Q: What does LDA give for CuAu-type InGaAs2?
A: The unit cell volume is 99.40 Å³ and the number of atoms in the cell is 4.

Q: What does PET-OMat-S (machine-learned potential) give for Tm3PbSi (space group Pm-3m)?
A: The unit cell volume is 146.5 Å³, the number of formula units Z is 1 and the volume per atom is 29.30 Å³.

Q: What does r²SCAN+U give for zircon-type calcium chromate?
A: The unit cell volume is 326.9 Å³, the number of atoms in the cell is 24 and the volume per atom is 13.62 Å³.

Q: What does N12 give for tetragonal LaAu6Si2 (space group P4/mmm)?
A: The unit cell volume (9 atoms) is 163.5 Å³ and the volume per atom is 18.16 Å³.